Simulation summary

Task: estimate the GGA-PBEsol result for tetragonal silver gallium sulfide (under biaxial strain of +1.2% in the (100) plane).
Answer: photon energy at which the absorption coefficient reaches 10 μm⁻¹ 2.406 eV, reflectance at 589 nm 26.84 %, n(589 nm) 3.119, k at 589 nm 0.297, n(193 nm) 2.418 and k at 193 nm 1.895
Measurements on unstrained AgGaS2 (chalcopyrite, I-42d) find a refractive index of 2.4 (mid-infrared).

Task: estimate the r2SCAN+rVV10 result for Tb4N2Te3 (space group No. 52).
Answer: atomic volume 25.8 Å3/atom

Task: estimate the r2SCAN+rVV10 result for Sr3Ge2P4 (space group No. 14).
Answer: C44 50.0 GPa, C55 48.2 GPa, C66 37.2 GPa, C15 -12.2 GPa, C25 13.1 GPa and C35 -1.8 GPa

Q: What does r2SCAN+rVV10 give for monoclinic bismuth dioxide (100)/α-SeO2(100)?
A: The work of separation W_sep is 0.17 J m⁻², the shortest distance across the interface is 3.00 Å and the interface dipole (ID) is -0.29 eV.

Task: estimate the r2SCAN + SOC result for zinc oxide (space group No. 186) (remark: The undoped crystal's own electrons and holes change the coefficient by 10 μV/K or more up to 10¹⁸ per cm³ at 900 K, and the second set's often at heavier doping and lower temperature too. Those values hang on the gap, and on giving electrons and holes the same relaxation time. r2SCAN usually makes a gap too narrow. HSE06 gives these bands a gap of 2.45 eV).
Answer: undoped thermopower S at 900 K with relaxation time inversely proportional to the DOS -620 μV K⁻¹

Task: estimate the r2SCAN+rVV10 result for a stack of two FeOCl monolayers (remark: this method failed a lab check: normal stiffness).
Answer: normal stiffness per unit area 41.4 GPa/nm

Q: What does r2SCAN+rVV10 with HSE06 band edges give for tantalum-site tungsten in copper tantalum telluride (space group No. 215) (under the most favorable growth conditions for the defect)?
A: The ΔE_f(q = +1) with the Fermi energy at the VBM is -0.43 eV and the ΔE_f(q = -1) with the Fermi energy at the VBM is 2.23 eV.

Q: What does r²SCAN give for BaMo3Se3 (space group P63/m)?
A: The interband part of Im ε(ω) at a photon energy of 0.5 eV is 9.6, the interband part of Im ε(ω) at a photon energy of 0.75 eV is 4.1, the interband part of Im ε(ω) at a photon energy of 1 eV is 3.2, the interband part of Im ε(ω) at a photon energy of 1.25 eV is 1.8, the interband part of Im ε(ω) at a photon energy of 1.5 eV is 2.3 and the interband part of Im ε(ω) at a photon energy of 2 eV is 4.6.

Task: estimate the HSE06 + SOC result for electron transport in indium(I) iodide (space group No. 63).
Answer: thermopower at 300 K for a doping level of 1e+18 cm⁻³ -368 μV K⁻¹, thermopower at 300 K for a doping level of 1e+19 cm⁻³ -182 μV K⁻¹ and thermopower at 300 K for a doping level of 1e+20 cm⁻³ -55 μV K⁻¹

Q: What does r2SCAN+rVV10 give for TlHgRuCl6 (space group No. 5)?
A: The electron effective mass m* is 5.30 m_0.

Q: What does r2SCAN, intrinsic part, bands filled at 300 K give for Ti3AlC (space group Pm-3m)?
A: The σ_SH (r2SCAN, spin ∥ spin current) is 0 ħ/e S/cm and the spin Hall conductivity σ_SH from the r2SCAN meta-GGA is -58 ħ/e S/cm.

Q: What does r²SCAN give for TiTcIrSn (space group No. 216)?
A: The E(VB) − E(VB−1) is 0.00 eV.

Task: estimate the r²SCAN result for Li4SrBi2 (space group R-3m).
Answer: m*_DOS (electrons) 1.2 m_0, N_c at 300 K 3.1e+19 per cm³, energy of the next conduction band above the lowest one 0.74 eV, m_h 0.38 m_0, effective hole mass for density of states calculations 0.84 m_0 and effective density of states in the valence band at 300 K 1.9e+19 per cm³

Q: What does r²SCAN give for Fe2CoB3 (space group No. 2)?
A: The magnetization M is 0.75 μB per atom.

Q: What does GGA-PBEsol give for DyRh2PtB (space group No. 123)?
A: The mass density is 13.04 g/cm^3, the average nearest-neighbour interatomic distance is 2.263 Å, the unit-cell edge length a is 4.185 Å, the lattice parameter c is 4.176 Å and the avg. NN distance at the Dy site (12 neighbors) is 2.957 Å.

Q: What does r2SCAN+rVV10 give for rhombohedral cesium dichloroiodide (01-12)/rhombohedral AgScO2(0001)?
A: The work of separation W_sep is 0.61 J m⁻², the shortest distance across the interface is 2.41 Å and the interface dipole (ID) is 1.53 eV.